Computed values

| Compound | Symmetry | System | Functional | Remark | Result |
|---|---|---|---|---|---|
| rhombohedral Ti4Ni3 | R-3, #148 | tungsten at the titanium position (site 1 of 3), 1 of 16 replaced | DFT (PBEsol) | - | energy of substitution -0.35 eV |
| Cu3ZnGa3 | R3m | start: r²SCAN | G0W0 from r2SCAN | - | inelastic lifetime τ of 2 eV electrons in the G0W0 approximation 15.4 fs; electron inelastic mean free path λ at 2 eV in the G0W0 approximation 15.7 nm; G0W0 quasiparticle lifetime of holes 2 eV below the Fermi level 14.3 fs; inelastic mean free path (IMFP) of 2 eV holes from G₀W₀ 10.5 nm; electron inelastic mean free path λ at 5 eV in the G0W0 approximation 4.0 nm |
| ScNiZn2 | Cmcm | - | r2SCAN meta-GGA | - | unscreened plasma energy of the conduction electrons 4.53 eV; lowest unscreened intraband plasma energy over electric-field directions 3.24 eV; energy of the lowest-lying plasmon 13.92 eV; Q_LSP (−ε′/ε″) at 633 nm 0.04; solar absorptance αs (opaque) 37 %; visible transmittance T_vis at a film thickness of 10 nm 21 % |
| orthorhombic Hf6WZn5 | Cmmm, #65 | - | r2SCAN meta-GGA | - | imaginary part of the interband dielectric function at 0.5 eV 29; imaginary part of the interband dielectric function at 0.75 eV 19; imaginary part of the interband dielectric function at 1 eV 19; imaginary part of the interband dielectric function at 1.25 eV 24; imaginary part of the interband dielectric function at 1.5 eV 28; imaginary part of the interband dielectric function at 2 eV 24 |
| trigonal HgCdS2 | P3m1, #156 | p-type transport | r2SCAN with spin–orbit coupling | The undoped crystal's own electrons and holes change the coefficient by 10 μV/K or more up to 10¹⁸ per cm³ at 600 K and up to 10¹⁹ at 900 K, and the second set's often at heavier doping and lower temperature too. Those values, of which some even have their sign reversed, hang on the gap, and on giving electrons and holes the same relaxation time. r2SCAN usually makes a gap too narrow. HSE06 gives these bands a gap of 1.17 eV | thermopower at 900 K for a doping level of 1e+18 cm⁻³ -139 μV K⁻¹; thermopower at 900 K for a doping level of 1e+19 cm⁻³ 449 μV K⁻¹; thermopower at 900 K for a doping level of 1e+20 cm⁻³ 320 μV K⁻¹; thermopower at 900 K for a doping level of 1e+21 cm⁻³ 148 μV K⁻¹ |
| monoclinic NaBi2IrO6 | P2_1/c, #14 | - | r2SCAN meta-GGA | - | magnetic moment per atom 0.00 μB per atom |
| orthorhombic Ba2TaAs3 | Cmcm, #63 | at a temperature of 300 K | r2SCAN+rVV10 | metallic, and in good metals electrons carry most of the heat; the lattice part leaves out scattering by electrons, so may be too high | κph 2.4 W/(m·K); phonon thermal conductivity of the isotopically pure crystal 2.4 W/(m·K); lattice thermal conductivity at a grain size of 100 nm 1.9 W/(m·K); lattice thermal diffusivity 1.7 mm²/s; volumetric heat capacity at constant volume 1.41 MJ/(m³ K); Cv-weighted anharmonic phonon linewidth as % of frequency 1.2 |
| tetragonal Ag2HgSiS4 | I-42m, #121 | - | r2SCAN meta-GGA | - | incompressibility 63 GPa |
| monoclinic Dy3SbO3 | C2/m, #12 | - | r2SCAN meta-GGA | without LO-TO splitting | maximum zone-center phonon frequency (no LO-TO splitting) 552 cm-1 |
| triclinic C26H34N4 | P-1, #2 | - | r2SCAN+rVV10 | - | valence-band separation Ev1 − Ev2 0.15 eV |
| tetragonal Mn2PdGe | P4/mmm, #123 | - | r2SCAN+SOC | - | average DOS within approximately ±0.2 eV of the Fermi level 0.493 states/eV per atom; highest spin moment of any atom 3.967 μ_B; magnitude of the largest atomic orbital magnetic moment 0.013 μ_B |
| hexagonal Mo2Te3Se | P6_3/mmc, #194 | - | HSE06 hybrid DFT | - | calculated band-gap energy 1.19 eV |